Task: estimate the r2SCAN result for Co₄Be₃B (cobalt beryllium boride) in P4/mmm, tetragonal.
Answer: worst-axis ρ_0λ 20.7 ×10⁻¹⁶ Ω m²

Task: estimate the r2SCAN result for Ba₂CuO₂F in R3̄m, rhombohedral.
Answer: root-mean-square displacement of Ba along one axis at 298 K 0.126 Å, root-mean-square displacement of Cu along one axis at 298 K 0.138 Å, root-mean-square displacement of O along one axis at 298 K 0.138 Å and root-mean-square displacement of F along one axis at 298 K 0.168 Å

Task: estimate the HSE06 result for TlAg(CO₃)₂ in R3̄, rhombohedral.
Answer: calculated VBM–CBM gap 2.29 eV

Q: What does r2SCAN give for the (210) facet of Mn-Fe-Co compound MnFe₂Co in F4̄3m, cubic?
A: The specific surface energy is 2.25 J/m2.